PrNi5 (P6/mmm): theory against experiment

Debye temperature
- calculated, B3LYP: 332 K
- calculated, revPBE+D3: 404 K
- calculated, rVV10: 371 K
- calculated, DFT-PBE: 373 K
- calculated, vdW-DF-cx: 388 K
- calculated, DFT (LDA): 397 K
- calculated, r2SCAN+D4: 391 K
- calculated, revPBE: 366 K
- calculated, MS2: 397 K
- calculated, DFT (r2SCAN): 386 K
- calculated, optB86b-vdW: 382 K
- calculated, DFT-PBEsol: 391 K
- calculated, HSEsol: 327 K
- calculated, vdW-DF2: 326 K
- experiment: 334 K (calorimetric)
- experiment: 230 K (hexagonal)

Heat capacity at 300 K
- calculated, r2SCAN, quasi-harmonic to first order, at constant pressure, with the electrons' part, if any: 146.4 J/(K mol PrNi5)
- experiment: 161.2 J/(mol K) (heat capacity, 298.15 K, calorimetry)

Lattice constant a
- calculated, DFT-PBEsol: 4.82 Å
- calculated, DFT (r2SCAN): 4.936 Å
- calculated, rev-vdW-DF2: 4.951 Å
- calculated, RPBE: 5.041 Å
- calculated, MS2: 4.915 Å
- calculated, DFT-PBE: 4.991 Å
- calculated, r2SCAN+D4: 4.928 Å
- calculated, r2SCAN+rVV10: 4.923 Å
- calculated, PBE+D3: 4.929 Å
- calculated, optB88-vdW: 4.978 Å
- calculated, LAK: 5.059 Å
- calculated, revPBE+D3: 4.907 Å
- calculated, DFT (LDA): 4.858 Å
- calculated, vdW-DF3-opt2: 4.945 Å
- experiment: 4.968 Å (D2d)

Formation energy
- calculated, PBE+D3: -0.242 eV/atom
- calculated, r2SCAN+D3: -0.215 eV/atom
- calculated, rev-vdW-DF2: -0.284 eV/atom
- calculated, revPBE: -0.254 eV/atom
- calculated, r2SCAN0: -0.213 eV/atom
- calculated, DFT-PBE: -0.255 eV/atom
- calculated, DFT (LDA): -0.254 eV/atom
- calculated, revPBE+D3: -0.215 eV/atom
- calculated, OFR2: -0.256 eV/atom
- calculated, rVV10: -0.27 eV/atom
- calculated, DFT (r2SCAN): -0.221 eV/atom
- calculated, BEEF-vdW: -0.276 eV/atom
- calculated, DFT-PBEsol: -0.243 eV/atom
- calculated, HSEsol: -0.239 eV/atom
- experiment: -161 kJ/mol, or -0.278 eV/atom (formation enthalpy, 298 K, uses interpolated dissolution enthalpy for Pr, aluminium solution calorimetry)

Band gap
- calculated, TASK: 0.00 eV
- calculated, DFT-PBEsol: 0.00 eV
- calculated, MGGAC: 0.00 eV
- experiment: 0 eV (hexagonal, a metal, no gap)

Density
- calculated, DFT-PBEsol: 9.143 g/cm³
- calculated, DFT (r2SCAN): 8.68 g/cm³
- experiment: 8.55 g/cm³ (CaCu5 type, X-ray density from lattice constants)